DFT results

formula	symmetry	case	theory	remark	result
Na2Li2HfO4	#12	-	PBEsol	-	bulk modulus 74 GPa
ZnIrNbO6	#102	-	r2SCAN	-	antiferromagnetic-to-paramagnetic transition temperature 53 K; magnetic transition temperature (MFA) 87 K; Curie–Weiss temperature -107 K; energy span of the magnon dispersion 29 meV; maximum magnon velocity 11 km s⁻¹; magnon velocity (minimum) 6.5 km s⁻¹
Sc2MnFeRu2(010) surface	#40	-	r2SCAN	-	surface energy γ 2.0 J/m2
ZrSiO4	-	fluorine interstitial migration, zircon-type, q=+1	CCSD(T) embedded in RPA+	At the highest saddle the closed shell isn't the lowest electronic state; A doubles amplitude reaches 0.19, so one determinant may be a poor start; this method missed its lab check	barrier height for migration in the [0 1 0] direction 2.12 eV
WSb2O6	#2	substitutional manganese impurity at the tungsten site (Mn_W), site 2i at 0.23 0.27 0.01	r2SCAN with HSE06 band edges	further charges may be stable	charge-state transition level (−3/−2) referenced to the VBM 1.38 eV; charge-state transition level (−3/−2) under the CBM 1.06 eV
YScO3	#73	substitutional chlorine impurity at the oxygen site (Cl_O), site 16f at 0.12 0.11 0.16, in the growth that favours it most	r2SCAN with HSE06 band edges	-	formation energy (charge +1, Fermi level at VBM) -2.79 eV; formation energy (charge -1, Fermi level at VBM) 7.09 eV
Cu2GeTe3	#9	substitutional gallium impurity at the germanium site (Ga_Ge), 1 in 6	PET-OMat-S (machine-learned potential)	-	substitution energy E_sub -0.8 eV
Ru2CoNi	R-3m	(11-20) surface, 7.8 Å film	PBEsol	-	surface energy γ 3.0 J/m2
cervantite (SbO2)	-	holes	r2SCAN + spin-orbit coupling	-	(PF/τ)_max (300 K) 8.7 ×10¹⁰ W/(m K² s); (PF/τ)_max (600 K) 17 ×10¹⁰ W/(m K² s); (PF/τ)_max (900 K) 19 ×10¹⁰ W/(m K² s)
ordered TaSe1.5S0.5	#187	-	r2SCAN+rVV10	-	density of states at the Fermi energy 0.43 per eV per atom
beta-GaSe	#194	element: Se	r2SCAN+rVV10	-	E_f(V_Se) at the surface 3.24 eV
HfTi2MnCo8	#160	-	r2SCAN	-	shear modulus 69.5 GPa; elastic modulus 185 GPa; Poisson coefficient 0.33; volumetric mass density 8.76 g cm⁻³; bulk modulus 178 GPa; elastic anisotropy index Aᵁ 1.3
glassy Al26.4Si11.3O62.3	-	-	r2SCAN with HSE06's shift	a learned potential made the glass	calculated Tauc-plot optical bandgap 5.918 eV; refractive index (633 nm) 1.633
Zn3TeS2	#9	antisite sulfur on the zinc sublattice (S_Zn), site 4a at 0.04 0.4 0.03	r2SCAN with HSE06 band edges	-	unpaired electron count at charge +1 1; unpaired electron count at charge 0 0.00; unpaired electron count at charge -1 1; unpaired electron count at charge -2 0.00
La8Bi3Sb3	#5	-	r2SCAN+rVV10	-	density of states at the Fermi energy 1.03 per eV per atom
Tl2VI2Br4	#71	-	r2SCAN+U+rVV10 shifted to the HSE06 gap	-	refractive index for 589 nm light polarised parallel to the a-axis 2.77; refractive index at 589 nm for light polarized along b 3.25; real part of the refractive index for E ∥ c at 589 nm 2.24